Computed values

We ran HSE06 on Rb₂LiYF₆ (Fm3̄m, #225) and found that its cell volume V (40 atoms) is 635.8 Å³.
When Ra₄IrPt (R3̄m, #166) is calculated with r2SCAN, the cell volume V (hexagonal axes) is 857.0 Å³ and the number of atoms in the cell is 18.
We ran r2SCAN on BaZn₃Si (P4/nmm, #129) and found that its unit cell volume (Z = 2) is 212.8 Å³ and its volume per atom is 21.28 Å³.
We ran r2SCAN on CuCd₂GaSe₄ (I4̄2m, #121) and found that its cell volume V is 402.7 Å³, its number of formula units Z is 2 and its volume per atom is 25.17 Å³.
We ran optPBE-vdW on Mo3GeSi5 (I4mm) and found that its cell volume is 253.9 Å³ and its number of atoms in the cell is 18.
We ran HSE06+D3 on In₂SbP (P4̄m2, #115) and found that its unit cell volume is 115.4 Å³ and its number of formula units Z is 1.
We ran MACE-MPA-0 (machine-learned potential) on Cu4AgSn (C2) and found that its unit-cell volume is 175.5 Å³ and its number of formula units Z is 2.
We ran r²SCAN+rVV10 on Na₂UHf₂Se₆ (C2/m, #12) and found that its unit cell volume is 551.3 Å³ and its number of formula units Z is 2.
When In₈Ga₇Al₁₆IrO₄₈ (P1, #1) is calculated with HSE06, the unit-cell volume (80 atoms) is 917.6 Å³ and the volume per atom is 11.47 Å³.
When LaSn₄ (Cmcm, #63) is calculated with MACE-MPA-0 (machine-learned potential), the cell volume V is 561.6 Å³ and the number of formula units Z is 4.
When RaCdF4 (Cmc21) is calculated with r2SCAN, the conventional cell volume (24 atoms) is 428.2 Å³.
When B2 TaRu (Pm3̄m, #221) is calculated with PBE, the unit-cell volume is 31.94 Å³ and the number of atoms in the cell is 2.
When Ag₃BiO₃ (I4₁, #80) is calculated with r2SCAN, the volume of the conventional unit cell is 1790 Å³ and the number of atoms in the cell is 112.
We ran PBEsol on MgAlLuO4 (I4mm) and found that its unit cell volume is 148.8 Å³, its number of formula units Z is 2 and its volume per atom is 10.63 Å³.
We ran PET-MAD-S 1.6+D3(BJ) (machine-learned potential) on P₂O₅ (phosphoric anhydride) (P6₃/mmc, #194) and found that its volume of the conventional unit cell is 205.1 Å³ and its number of atoms in the cell is 14.
When Hf₆CO₂ (P3̄1m, #162) is calculated with HSE06, the unit cell volume (9 atoms) is 140.6 Å³.
When OsReCl6 (P-31m) is calculated with r²SCAN+rVV10, the unit-cell volume is 185.6 Å³ and the number of atoms in the cell is 8.
When PbSnSe2 (R-3m) is calculated with PBEsol, the unit cell volume (hexagonal axes, Z = 3) is 326.7 Å³.
When C₄H₁₀Cl₂CuN₂O₄ (C2/c, #15) is calculated with r²SCAN+rVV10, the cell volume V is 897.9 Å³ and the number of atoms in the cell is 92.
When ZrSn(BO₃)₂ (R3̄, #148) is calculated with r2SCAN, the cell volume V (hexagonal axes) is 364.5 Å³ and the number of formula units Z is 3.
When CaPd₆Ag (P4/mmm, #123) is calculated with r2SCAN, the cell volume (Z = 2) is 259.8 Å³ and the volume per atom is 16.24 Å³.
We ran PBEsol on LiGaSe₂ (lithium gallium diselenide) (P4̄m2, #115) and found that its cell volume V is 90.96 Å³ and its number of formula units Z is 1.
When Sc₂SnP (R3̄m, #166) is calculated with r2SCAN, the cell volume (hexagonal axes, Z = 3) is 260.4 Å³ and the volume per atom is 21.70 Å³.
When Li₂SO₄·H₂O (P2₁, #4) is calculated with vdW-DF-cx, the unit cell volume is 210.2 Å³ and the number of atoms in the cell is 20.